Computed values

DFT-LDA gives Al3P2Sb (P3m1) a volume of the unit cell of 135.7 Å³, a number of formula units Z of 1 and a volume per atom of 22.61 Å³.